Calculated properties

## CaAgGa (space group Pnma, orthorhombic)
r²SCAN results
net magnetic moment: 0.00 μB per formula unit

## V6CoPd (space group Pm-3, cubic)
r²SCAN results
net magnetic moment: 0.71 μB per formula unit

## Th(CN2)2 (space group I4/mcm, tetragonal)
r2SCAN+rVV10 results
net magnetic moment: 0.00 μB per formula unit

## PtPdNi3 (space group Imm2)
GGA-PBEsol results
remark: another spin order may be lower
net magnetic moment: 2.73 μB per formula unit

## Fe2Ni3Ag (space group P4/mmm, tetragonal)
MS-PBEl results
remark: another spin order may be lower
net magnetic moment: 7.49 μB per formula unit

## LuScTe2Se2 (space group C2/c, monoclinic)
r²SCAN results
net magnetic moment: 0.00 μB per formula unit

## LiCaAl3N4 (space group I4_1/a, tetragonal)
r2SCAN+rVV10 results
net magnetic moment: 0.00 μB per formula unit

## Ru2Co5Ni (space group P4/mmm, tetragonal)
LDA results
remark: another spin order may be lower
net magnetic moment: 5.20 μB per formula unit

## AlVO4 (space group Cmcm, orthorhombic)
HSE06 results
net magnetic moment: 0.00 μB per formula unit

## CaCu3Ge4O12 (space group Im-3)
r2SCAN+U+rVV10 results
net magnetic moment: 3.0 μB per formula unit

## Ba2FeMoO6 (space group I4/mmm)
HSEsol results
remark: other calculations of this phase find no net moment
net magnetic moment: 4.0 μB per formula unit

## ScNi2TaO6 (space group R3, rhombohedral)
CAM-B3LYP results
net magnetic moment: 0.00 μB per formula unit